{"formula": "tetragonal Ca2 Pt3 Si4 Zn1", "sg": "P4̄m2", "case": "neutral Si-site vacancy (site 3 of 3), 40 atoms per supercell, pure elements as reference", "xc": "OFR2", "remark": "doubtful: it includes the strain energy of another functional's geometry", "defect formation enthalpy ΔHf [eV]": 1.66}
{"formula": "tetragonal Ge3 Ni4 Si1 Y2", "sg": "P4̄m2", "case": "neutral Ge-on-Ni antisite (site 1 of 3), 30 atoms per supercell, pure elements as reference", "xc": "DFT-PBEsol", "defect formation enthalpy ΔHf [eV]": 0.73}
{"formula": "CuMgF5", "sg": "C2/c", "case": "neutral F vacancy, site 8f at 0.02 0.31 0.97, F-rich", "xc": "DFT-r2SCAN", "defect formation enthalpy ΔHf [eV]": 1.87}
{"formula": "monoclinic C6 Ti5 Zr1", "sg": "C2/m", "case": "neutral Ti-site vacancy (site 2 of 3), 36 atoms per supercell, pure elements as reference", "xc": "DFT (LDA)", "remark": "doubtful: it includes the strain energy of another functional's geometry", "defect formation enthalpy ΔHf [eV]": 9.27}
{"formula": "trigonal C3 Mo2 Nb1 W3", "sg": "P3m1", "case": "neutral C self-interstitial, 36 atoms per supercell, pure elements as reference", "xc": "SevenNet-0 (machine-learned potential)", "defect formation enthalpy ΔHf [eV]": 0.12}
{"formula": "tetragonal F6 Mg1 Ra2", "sg": "I4/mmm", "case": "neutral Ra-site vacancy, 45 atoms per supercell, pure elements as reference", "xc": "MS2", "remark": "doubtful: it includes the strain energy of another functional's geometry", "defect formation enthalpy ΔHf [eV]": 12.98}
{"formula": "cubic Ge6 Ir7 Ti4", "sg": "Im3̄m", "case": "neutral Ge-on-Ti antisite, 34 atoms per supercell, pure elements as reference", "xc": "DFT-r2SCAN", "defect formation enthalpy ΔHf [eV]": 3.23}
{"formula": "triclinic Cd5 S2 Te4 Zn1", "sg": "P1", "case": "neutral O at an interstitial site, 24 atoms per supercell, pure elements as reference", "xc": "DFT-r2SCAN", "defect formation enthalpy ΔHf [eV]": -0.53}
{"formula": "orthorhombic Mo2 Se8 V1 W1", "sg": "Pmm2", "case": "neutral W self-interstitial, 24 atoms per supercell, pure elements as reference", "xc": "DFT (LDA)", "remark": "doubtful: it includes the strain energy of another functional's geometry", "defect formation enthalpy ΔHf [eV]": 3.95}
{"formula": "monoclinic Br6 Cu1 Mn1", "sg": "C2/m", "case": "neutral Br-site vacancy (site 2 of 2), 24 atoms per supercell, pure elements as reference", "xc": "PET-OMat-S (machine-learned potential)", "remark": "doubtful: it includes the strain energy of another functional's geometry", "defect formation enthalpy ΔHf [eV]": 0.27}
{"formula": "Hg3ZnSe2Te2", "sg": "Pm", "case": "neutral Hg vacancy (site 1 of 3), 32-atom cell, from the pure elements", "xc": "r²SCAN+SOC", "remark": "doubtful: it includes the strain energy of another functional's geometry", "defect formation enthalpy ΔHf [eV]": 1.23}
{"formula": "Cl4 O1 Ru1 Tl1", "case": "neutral Tl-site vacancy in a sheet, 28 atoms per supercell, pure elements as reference", "xc": "DFT-r2SCAN", "defect formation enthalpy ΔHf [eV]": 2.41}
{"formula": "trigonal Al1 Ga3 N1 P3", "sg": "P3m1", "case": "neutral Al-on-Ga antisite (next to 3 N and 1 P), 32 atoms per supercell, pure elements as reference", "xc": "BEEF-vdW", "remark": "doubtful: it includes the strain energy of another functional's geometry", "defect formation enthalpy ΔHf [eV]": -1.12}
{"formula": "triclinic Na₄PuO₄(OH)₃·2H₂O", "sg": "P1̄", "case": "neutral Pu-site vacancy, Pu-rich", "xc": "DFT-r2SCAN", "defect formation enthalpy ΔHf [eV]": 13.76}
{"formula": "triclinic Ge1 N1 Sr2 Zn1", "sg": "P1̄", "case": "neutral Zn-site vacancy, 30 atoms per supercell, pure elements as reference", "xc": "DFT-HSE06", "remark": "doubtful: it includes the strain energy of another functional's geometry", "defect formation enthalpy ΔHf [eV]": -0.64}
{"formula": "La2Ir4GeSi3", "sg": "P-4m2", "case": "neutral La vacancy, 30-atom cell, from the pure elements", "xc": "DFT-r2SCAN", "defect formation enthalpy ΔHf [eV]": 4.70}
{"formula": "NbWGeSi3", "sg": "P4mm", "case": "neutral W vacancy, 24-atom cell, from the pure elements", "xc": "DFT-HSE06", "remark": "doubtful: it includes the strain energy of another functional's geometry", "defect formation enthalpy ΔHf [eV]": 3.98}
{"formula": "tetragonal Pt3 Rh2", "sg": "I4/mmm", "case": "neutral Pt-on-Rh antisite, Rh-rich case, periodic cell with 45 atoms", "xc": "DFT-r2SCAN", "defect formation enthalpy ΔHf [eV]": 0.08}
{"formula": "monoclinic C1 N2 Y6", "sg": "C2/m", "case": "neutral N-site vacancy, N-rich", "xc": "r²SCAN+rVV10", "defect formation enthalpy ΔHf [eV]": 4.32}
{"formula": "orthorhombic Cs2 Ni1 Pt2 Se4", "sg": "Fmmm", "case": "neutral Cu at an interstitial site, 36 atoms per supercell, pure elements as reference", "xc": "DFT-PBEsol", "defect formation enthalpy ΔHf [eV]": 1.88}
{"formula": "trigonal Hg1 S2 Se1 Zn2", "sg": "P3m1", "case": "neutral Zn-site vacancy (site 1 of 4), 36 atoms per supercell, pure elements as reference", "xc": "DFT-PBEsol", "defect formation enthalpy ΔHf [eV]": 2.97}
{"formula": "Ni3V2O8", "sg": "Cmce", "case": "neutral O vacancy, site 16g at 0.23 0.12 0.5, O-rich", "xc": "r²SCAN+U", "defect formation enthalpy ΔHf [eV]": 4.98}
{"formula": "AgMg2AlTe4", "sg": "I-42m", "case": "neutral Te vacancy, Te-rich", "xc": "r²SCAN+rVV10", "defect formation enthalpy ΔHf [eV]": 3.09}
{"formula": "monoclinic As1 Se2", "sg": "C2", "case": "neutral As-site vacancy, 4c site (0.13, 0, 0.44), under As-rich conditions", "xc": "r²SCAN+rVV10", "remark": "ends as Se on As's site beside a vacancy of Se", "defect formation enthalpy ΔHf [eV]": 1.47}
{"formula": "tetragonal ordered In₀.₆₂₅Ga₀.₃₇₅Te", "sg": "I4/mmm", "case": "neutral In-on-Te antisite (next to 1 Ga and 5 In), 32 atoms per supercell, pure elements as reference", "xc": "r²SCAN+D3(BJ)", "remark": "doubtful: it includes the strain energy of another functional's geometry", "defect formation enthalpy ΔHf [eV]": 1.00}
{"formula": "HfZr3STe7", "sg": "P3m1", "case": "neutral Zr-on-Te antisite (site 4 of 7), 48-atom cell, from the pure elements", "xc": "HSE06+D3(BJ)", "remark": "doubtful: it includes the strain energy of another functional's geometry", "defect formation enthalpy ΔHf [eV]": 3.72}
{"formula": "CuAlOS", "sg": "P4/nmm", "case": "neutral Cu vacancy, Cu-rich", "xc": "DFT-r2SCAN", "defect formation enthalpy ΔHf [eV]": -0.44}
{"formula": "monoclinic Cu6 Ge1 Zn5", "sg": "P2/m", "case": "neutral N at an interstitial site, 24 atoms per supercell, pure elements as reference", "xc": "OFR2", "remark": "doubtful: it includes the strain energy of another functional's geometry", "defect formation enthalpy ΔHf [eV]": 1.78}
{"formula": "Y3Pt2Zn9", "sg": "C2/m", "case": "neutral Y vacancy (next to 2 Pt and 14 Zn), 28-atom cell, from the pure elements", "xc": "DFT-r2SCAN", "defect formation enthalpy ΔHf [eV]": 3.42}
{"formula": "monoclinic Al3 Ga3 N5 P1", "sg": "Cm", "case": "neutral Al-site vacancy (next to 4 N), 36 atoms per supercell, pure elements as reference", "xc": "DFT-r2SCAN", "defect formation enthalpy ΔHf [eV]": 7.54}
{"formula": "monoclinic Ba2 Cu3 F14 Sr1", "sg": "C2/c", "case": "neutral Cu-site vacancy, lattice site 4a (0 0 0), μ_Cu at the Cu-rich limit", "xc": "DFT-r2SCAN", "defect formation enthalpy ΔHf [eV]": 5.09}
{"formula": "alpha-AlF3", "sg": "R-3c", "case": "neutral Al vacancy, Al-rich", "xc": "DFT-r2SCAN", "defect formation enthalpy ΔHf [eV]": 19.56}